{"formula": "ternary skutterudite Ge3Ir2S3 (10-14)", "xc": "DFT-r2SCAN", "surface energy σ [J m-2]": 1.33}
{"formula": "EuKO12P4", "sg": "P21/c, monoclinic", "xc": "DFT-r2SCAN", "net spin moment [μB/atom]": 0.33}
{"formula": "Cs2Ga2O(BO3)2", "sg": "P321", "xc": "DFT-r2SCAN", "formation energy per atom [eV/atom]": -2.31}
{"formula": "Ba2Pd4PtSb3", "sg": "P-4m2, tetragonal", "xc": "DFT-r2SCAN", "ωp [eV]": 3.90, "rms band velocity at the Fermi level [×10⁵ m/s]": 4.99, "ρ·λ [×10⁻¹⁶ Ω m²]": 16.7, "lowest Drude plasma frequency [eV]": 2.62, "largest intraband plasma frequency [eV]": 4.40, "ρλ product along the best axis [×10⁻¹⁶ Ω m²]": 13.0}
{"formula": "Mg2N2Zn", "sg": "I4/mmm, tetragonal", "case": "temperature: 300 K", "xc": "DFT-r2SCAN", "lattice thermal conductivity κL of an individual 100 nm crystallite along the a axis [W/m·K]": 10, "lattice contribution to the thermal conductivity along b within one grain of size 100 nm [W/m·K]": 10, "phonon thermal conductivity in the c direction inside one 100 nm grain [W/m·K]": 12}
{"formula": "Ga4HgP4Se", "sg": "R3m, rhombohedral", "xc": "HSE06+SOC", "intrinsic a-axis conductivity per unit relaxation time (σa/τ) at T = 900 K [×10¹⁸ per Ω m s]": 0.00036, "intrinsic c-axis conductivity per unit relaxation time (σc/τ) at T = 900 K [×10¹⁸ per Ω m s]": 0.00025}
{"formula": "C2SeSnV4 (11-20)", "sg": "P-6m2, hexagonal", "case": "d_slab = 4.6 Å", "xc": "DFT-HSE06", "calculated electronic band gap [eV]": 0.00}
{"formula": "CaPt2Al", "sg": "P63/mmc", "xc": "DFT-r2SCAN", "unscreened Drude plasma frequency ħω_p [eV]": 5.64, "lowest bare plasma energy over all polarisations [eV]": 5.25, "ħω of the lowest plasmon [eV]": 12.02, "Q_LSP (−ε′/ε″) at 633 nm": 0.61, "solar absorptance of an opaque sample [%]": 34, "T_lum (film thickness 10 nm) [%]": 42}
{"formula": "full-Heusler AlCo2Cr", "xc": "DFT-r2SCAN", "partial DOS of Co 3d states at EF per eV and Co atom": 0.34, "partial DOS of Cr 3d states at EF per eV and Cr atom": 1.26, "partial DOS of Al 3p states at EF per eV and Al atom": 0.090}
{"formula": "Cu6OF11", "sg": "P1", "xc": "DFT-r2SCAN", "mean atoms-in-molecules (AIM) charge on Cu [e]": 1.45, "mean atoms-in-molecules (AIM) charge on O [e]": -0.88, "mean atoms-in-molecules (AIM) charge on F [e]": -0.71}
{"formula": "BiInO4", "sg": "Cmmm, orthorhombic", "xc": "DFT-HSE06", "average volume per atom [Å3/atom]": 13.2}
{"formula": "Mn3FeGe3", "sg": "P2", "xc": "DFT-r2SCAN", "calculated electronic band gap [eV]": 0.00}